First-principles data

## Ruddlesden-Popper Sr2MnO4
HSE06 results
remark: not the ground state
cell volume: 178.2 Å³
number of atoms in the cell: 14

## monoclinic Ba4CmIr3O12 (C2/m)
r2SCAN results
unit cell volume (40 atoms): 596.4 Å³
volume per atom: 14.91 Å³

## monoclinic ordered Na0.5Li0.5VO3 (C2/c)
r2SCAN results
unit cell volume: 532.8 Å³
number of atoms in the cell: 40

## Mg7In8SnSe16S4 (P3m1)
HSE06+D3 results
cell volume V: 873.4 Å³
number of atoms in the cell: 36

## Na5VO4(SO4) (P-42m)
r2SCAN results
volume of the unit cell: 228.3 Å³
number of atoms in the cell: 15
volume per atom: 15.22 Å³

## tetragonal Sr2Au3Al4As (P-4m2)
HSE06 results
unit cell volume: 214.4 Å³
number of formula units Z: 1

## monoclinic ordered Al0.5In0.3Ga0.2As (Pm)
PBEsol results
volume of the unit cell (20 atoms): 487.4 Å³

## tetragonal BaNi4Au8 (I4/mmm)
r2SCAN results
unit cell volume: 444.6 Å³
number of atoms in the cell: 26

## MnAgIn2S4 (I-42m)
MACE-MPA-0 (machine-learned potential) results
conventional cell volume: 399.4 Å³
number of atoms in the cell: 16
volume per atom: 24.96 Å³

## Mn3CrSe6 (R-3)
r2SCAN results
cell volume V (hexagonal axes, 30 atoms): 632.4 Å³

## orthorhombic CdMn2O5 (Cmcm)
PBE+U results
unit cell volume: 396.8 Å³
number of atoms in the cell: 32

## YTlGeCl6 (P312)
PBEsol results
unit cell volume: 276.5 Å³
number of atoms in the cell: 9

## orthorhombic Ni4B3 (Pnma)
r2SCAN results
volume of the unit cell (Z = 4): 230.2 Å³

## Mg3AsN (P63/mmc)
r2SCAN+rVV10 results
unit-cell volume: 452.7 Å³
number of atoms in the cell: 30

## monoclinic Gd24Ga7BO48 (Cm)
r2SCAN results
unit-cell volume (Z = 2): 2197 Å³
volume per atom: 13.73 Å³

## monoclinic Ca2MgPd2 (C2/m)
PET-OMAD-S (machine-learned potential) results
conventional cell volume: 220.4 Å³
number of atoms in the cell: 10

## tetragonal ordered Cs0.5Rb0.5MgAs (P4mm)
PBEsol results
cell volume (6 atoms): 175.8 Å³

## tetragonal Hf2Al (I4/mcm)
PBEsol results
cell volume (12 atoms): 237.3 Å³
volume per atom: 19.77 Å³

## tetragonal CsCaI2Cl (P4/mmm)
r2SCAN+rVV10 results
conventional cell volume (5 atoms): 202.7 Å³

## tetragonal Ba31ScO31N (P4mm)
r2SCAN0 results
unit cell volume (64 atoms): 1329 Å³

## monoclinic ordered MgZr0.5Ti0.5N2 (P2/m)
LDA results
volume of the conventional unit cell (8 atoms): 82.94 Å³

## tetragonal wolfram (I4/mmm)
PBEsol results
cell volume: 32.11 Å³
number of atoms in the cell: 2
volume per atom: 16.05 Å³

## TiNb2AlC2 (P63/mmc)
PET-OMAD-S (machine-learned potential) results
conventional cell volume: 154.5 Å³
number of formula units Z: 2
volume per atom: 12.87 Å³

## hexagonal ZrPtAl (P63/mmc)
r2SCAN+SOC results
unit cell volume: 103.4 Å³
number of atoms in the cell: 6

## rhombohedral ordered K2Hg0.5Cd0.5As0.5P0.5 (R3m)
r2SCAN results
unit cell volume (hexagonal axes, 24 atoms): 808.3 Å³

## tetragonal TaVIr2 (I-4m2)
PBEsol results
unit cell volume (Z = 2): 117.0 Å³

## beta-dibarium titanate
HSE06 results
unit cell volume: 498.7 Å³
number of atoms in the cell: 28

## monoclinic ordered Si0.5Sn0.5 (Cm)
PBE results
unit cell volume: 353.8 Å³
number of atoms in the cell: 16

## trigonal InGa2Sb3 (P3m1)
PET-OMAD-S (machine-learned potential) results
conventional cell volume (Z = 1): 183.1 Å³

## tetragonal PtAu2 (I4/mmm)
r2SCAN results
cell volume V: 100.2 Å³
number of formula units Z: 2

## tetragonal scheelite bismuth vanadium tetraoxide
LDA results
unit cell volume (24 atoms): 293.5 Å³

## orthorhombic CaPd2AsP3 (Imm2)
HSE06 results
unit cell volume: 276.0 Å³
number of atoms in the cell: 14
volume per atom: 19.71 Å³